{"compound": "LaNiGa₂Ge", "space_group": "Imm2", "method": "r²SCAN", "E_form [eV per atom]": -0.6}
{"compound": "Rb₂Rh(NO₃)₅·H₂O", "space_group": "P-1", "method": "r²SCAN", "E_form [eV per atom]": -0.7}
{"compound": "SrFeO₂", "space_group": "Cmcm", "method": "SCAN+rVV10", "remark": "doubtful: it includes the strain energy of another functional's geometry", "E_form [eV per atom]": -2.3}
{"compound": "TaCoCuAl", "space_group": "F-43m", "method": "GGA-PBEsol", "E_form [eV per atom]": -0.3}
{"compound": "Y₂Zr₂Se₃S₃", "space_group": "Pm", "method": "GGA-PBEsol", "E_form [eV per atom]": -1.7}
{"compound": "Ti₄CoPd₃", "space_group": "P4/mmm", "method": "r²SCAN", "E_form [eV per atom]": -0.5}
{"compound": "CrMoO₄", "space_group": "C2/m", "method": "r2SCAN+U", "E_form [eV per atom]": -2.1}
{"compound": "Y₃Li₄Ge₄", "space_group": "Immm", "method": "r²SCAN", "E_form [eV per atom]": -0.8}
{"compound": "AuInO2", "space_group": "R-3m", "method": "r2SCAN+rVV10", "E_form [eV per atom]": -1.2}
{"compound": "Ca₃SnI₈", "space_group": "R-3m", "method": "r2SCAN+rVV10", "E_form [eV per atom]": -1.5}
{"compound": "Na3NbF8", "space_group": "C2/c", "method": "r²SCAN", "E_form [eV per atom]": -3.3}
{"compound": "half-Heusler TiIrAs", "method": "r²SCAN", "E_form [eV per atom]": -1.0}
{"compound": "La₆Ag₂Al", "space_group": "Immm", "method": "r²SCAN", "E_form [eV per atom]": -0.2}
{"compound": "HfTa2O6", "space_group": "P42/mnm", "method": "r²SCAN", "E_form [eV per atom]": -3.1}
{"compound": "Ti₅Ge₂Sb₂", "space_group": "Cmce", "method": "r²SCAN", "E_form [eV per atom]": -0.7}
{"compound": "Ca₂SnGeS₄", "space_group": "P2/m", "method": "MS1", "E_form [eV per atom]": -1.2}
{"compound": "HfZrO₄ (hafnium zirconate)", "space_group": "P2₁/c", "method": "r²SCAN", "E_form [eV per atom]": -3.7}
{"compound": "LaScTe2", "space_group": "R-3m", "method": "r2SCAN+rVV10", "E_form [eV per atom]": -1.6}
{"compound": "HgInSI", "space_group": "P3m1", "method": "r2SCAN+rVV10", "E_form [eV per atom]": -0.5}
{"compound": "Ti₂Fe₃Ge", "space_group": "R-3m", "method": "r²SCAN", "E_form [eV per atom]": -0.4}
{"compound": "BiZnCl5", "space_group": "C2/c", "method": "r2SCAN+rVV10", "E_form [eV per atom]": -1.3}
{"compound": "WPt₂Ge₃", "space_group": "Pmc2₁", "method": "r²SCAN", "E_form [eV per atom]": -0.3}
{"compound": "Ba₈Pd₁₁", "space_group": "R-3m", "method": "r²SCAN", "E_form [eV per atom]": -0.5}
{"compound": "Ca₂RhIrGa", "space_group": "Imm2", "method": "r²SCAN", "E_form [eV per atom]": -0.6}
{"compound": "In7GeIrO8", "space_group": "F-43m", "method": "r2SCAN+rVV10", "E_form [eV per atom]": -1.6}
{"compound": "KPbGaTe₃", "space_group": "Cmcm", "method": "r2SCAN+rVV10", "E_form [eV per atom]": -0.7}
{"compound": "MgZrRu4", "space_group": "F-43m", "method": "optB88-vdW", "E_form [eV per atom]": -0.2}
{"compound": "CaGaSi", "space_group": "P63/mmc", "method": "r²SCAN", "E_form [eV per atom]": -0.5}
{"compound": "Ag₂Au₅Ga", "space_group": "Pbam", "method": "r²SCAN", "E_form [eV per atom]": -0.1}
{"compound": "W₄SiGe₇", "space_group": "Imm2", "method": "vdW-DF3-opt1", "E_form [eV per atom]": 0.0}
{"compound": "Ti₀.₂₅Hf₀.₇₅P₂", "space_group": "Pnma", "system": "random mixed crystal", "method": "r²SCAN", "E_form [eV per atom]": -1.0}
{"compound": "Ca₃Al₂As₄", "space_group": "Pnnm", "method": "r²SCAN", "E_form [eV per atom]": -1.2}